DFT results

| Crystal | Symmetry | System | Method | Result |
|---|---|---|---|---|
| NpAm(PO4)2 | P-1 | - | r²SCAN | μ_0M_s 0.79 T; spin polarization at EF 100 % |
| C6H18N2O6S2Zn | C2/c | - | r2SCAN+rVV10 | energy above the hull (EAH) 134 meV/atom; atomisation energy per atom 4.08 eV per atom; density ρ 1.75 g cm⁻³ |
| HgS0.619Te0.381 | P3221 | random alloy | r2SCAN+rVV10 | mixing enthalpy 26.1 meV/atom; solid-solution interaction parameter W 0.221 eV per shared site; density ρ 8.30 g cm⁻³; relative volume deviation from Vegard's law 2.1 % |
| Sr2LiAl7 | P-4m2 | - | HSE | V/N 22 Å³/atom |